Computed values

Sc4AsPSe2 (P2/m) was studied in SevenNet-0 (machine-learned potential), where its conventional cell volume (8 atoms) equals 163.0 Å³. Within r2SCAN, CdMgTe2 (Pmn2_1, orthorhombic) is found to have a conventional cell volume of 276.3 Å³ and a number of formula units Z of 2. InGaSSe (P-6m2) was studied in SevenNet-0+D3(BJ) (machine-learned potential), where its conventional cell volume equals 206.0 Å³ and its number of formula units Z equals 2. BaPd2Al (P63/mmc) was studied in SevenNet-l3i5 (machine-learned potential), where its conventional cell volume (8 atoms) equals 195.7 Å³. Within r2SCAN+rVV10, Cl15Eu8F (P2_1/m, monoclinic) is found to have a conventional cell volume (Z = 2) of 1138 Å³ and a volume per atom of 23.71 Å³. monoclinic WO3 (P21/c) was studied in HSE06, where its conventional cell volume (Z = 8) equals 439.9 Å³ and its volume per atom equals 13.75 Å³. Within PET-OMAD-S (machine-learned potential), NTi2V2 (P4/mmm, tetragonal) is found to have a conventional cell volume of 64.29 Å³, a number of atoms in the cell of 5 and a volume per atom of 12.86 Å³. ClO2Rb (Cmcm, orthorhombic) was studied in r2SCAN+D4, where its conventional cell volume (Z = 4) equals 314.3 Å³ and its volume per atom equals 19.65 Å³. Ti4IrRh3Sb4 (P-43m) was studied in r2SCAN, where its conventional cell volume equals 228.8 Å³ and its number of formula units Z equals 1. Within PBEsol, GeNi2Si (Pmc2_1, orthorhombic) is found to have a conventional cell volume of 99.82 Å³ and a number of formula units Z of 2. MgSb2Te4 (R-3m, rhombohedral) was studied in r2SCAN, where its conventional cell volume (hexagonal axes) equals 677.2 Å³ and its number of atoms in the cell equals 21. Within r2SCAN+U, Ca2CoO5Ru (Cc, monoclinic) is found to have a conventional cell volume of 455.4 Å³ and a number of atoms in the cell of 36. Within LAK, CsCl-type ITl is found to have a conventional cell volume (2 atoms) of 82.92 Å³. Within r2SCAN+U, Ba2NiNbO6 (R-3m) is found to have a conventional cell volume (hexagonal axes, 120 atoms) of 1586 Å³ and a volume per atom of 13.22 Å³. Within MACE-MPA-0 (machine-learned potential), Mo3Ru4V (P-6m2, hexagonal) is found to have a conventional cell volume of 116.5 Å³, a number of atoms in the cell of 8 and a volume per atom of 14.56 Å³. Within r2SCAN+rVV10, KLiO (P4/nmm, tetragonal) is found to have a conventional cell volume of 76.08 Å³, a number of atoms in the cell of 6 and a volume per atom of 12.68 Å³. Cl6KPdRb2 (I4/m, tetragonal) was studied in r2SCAN, where its conventional cell volume equals 593.6 Å³ and its number of atoms in the cell equals 20. CaORh (P4_2/mmc, tetragonal) was studied in PBEsol, where its conventional cell volume equals 91.51 Å³, its number of formula units Z equals 2 and its volume per atom equals 15.25 Å³. Within r2SCAN, FeO4W (P2/c, monoclinic) is found to have a conventional cell volume of 147.5 Å³ and a number of formula units Z of 2. As4Cr3Fe (P2/m, monoclinic) was studied in PET-OMat-S (machine-learned potential), where its conventional cell volume (8 atoms) equals 126.5 Å³ and its volume per atom equals 15.81 Å³. KNi2S3 (R-3m, rhombohedral) was studied in r2SCAN, where its conventional cell volume (hexagonal axes) equals 729.0 Å³ and its number of formula units Z equals 6. Within PBE+D3(BJ), S8TiVW2 (Pmm2, orthorhombic) is found to have a conventional cell volume of 208.3 Å³ and a number of formula units Z of 1. Mg6NbPb3Zr2 (C2/m, monoclinic) was studied in r2SCAN+rVV10, where its conventional cell volume equals 509.4 Å³ and its number of formula units Z equals 2. Within r2SCAN, Ca2CuRu (Amm2, orthorhombic) is found to have a conventional cell volume (Z = 2) of 184.7 Å³ and a volume per atom of 23.09 Å³.